Calculated properties

We ran r²SCAN+U on Mn2FeAlO6 in R3 and found that its volume of the conventional unit cell (hexagonal axes, Z = 3) is 293.1 Å³.

When Cd3HgSb4As2P2 in Cm is calculated with AM05, the unit-cell volume is 568.1 Å³, the number of formula units Z is 2 and the volume per atom is 23.67 Å³.

We ran r2SCAN on MnFeSb in P4/nmm and found that its cell volume is 105.4 Å³ and its number of atoms in the cell is 6.

We ran r2SCAN on HP-Bi2O3 in P31c and found that its unit-cell volume (Z = 4) is 321.0 Å³.

We ran HSE06 on Ag15Ge2P15N32 in I-4 and found that its unit cell volume is 1426 Å³ and its number of atoms in the cell is 128.

When Cu6Sn5 in C2/c is calculated with r²SCAN+D3, the conventional cell volume (Z = 4) is 760.3 Å³.

When NaMgBN2 in I-4m2 is calculated with r2SCAN, the cell volume is 147.0 Å³ and the number of atoms in the cell is 10.

When Ba6ZrSe5S3 in Fmm2 is calculated with PBEsol, the cell volume V is 2050 Å³ and the number of formula units Z is 4.